r2SCAN+rVV10 gives Ca3EuBr8 [R-3m, #166] an energy separation between the spin-up and spin-down valence band maxima of 3.45 eV and a conduction band edge splitting ΔEc between spin channels of 0.53 eV.

r2SCAN+rVV10 predicts that C32H36Al2Cl2CrN2S2 [P-1, #2] has an energy separation between the spin-up and spin-down valence band maxima of 0.02 eV and a conduction band edge splitting ΔEc between spin channels of 0.73 eV.

r2SCAN+rVV10 gives Cs2LiGdI6 [Fm-3m, #225] an energy separation between the spin-up and spin-down valence band maxima of 0.01 eV and a conduction band edge splitting ΔEc between spin channels of 0.68 eV.

r2SCAN+U predicts that NiCr3(OH)6Cl2 [R-3m, #166] has an energy separation between the spin-up and spin-down valence band maxima of 2.25 eV and a conduction band edge splitting ΔEc between spin channels of 0.32 eV.

r2SCAN+U predicts that Ti3V2W(PO4)6 [R3, #146] has an energy separation between the spin-up and spin-down valence band maxima of 0.18 eV and a conduction band edge splitting ΔEc between spin channels of 0.06 eV.

r2SCAN+rVV10 gives Fr2LiGdI6 [Fm-3m, #225] an energy separation between the spin-up and spin-down valence band maxima of 0.01 eV and a conduction band edge splitting ΔEc between spin channels of 0.70 eV.

DFT (r2SCAN) predicts that KRhHF6 [P1, #1] has an energy separation between the spin-up and spin-down valence band maxima of 0.29 eV and a conduction band edge splitting ΔEc between spin channels of 1.73 eV.

r2SCAN+U gives Sr3NiIrO6 [R-3c] an energy separation between the spin-up and spin-down valence band maxima of 0.29 eV and a conduction band edge splitting ΔEc between spin channels of 1.75 eV.